Computed values

When amorphous Si16Se84 is calculated with r2SCAN+D3 (remark: a learned potential made the glass), the ΔE_form is -0.147 eV atom⁻¹.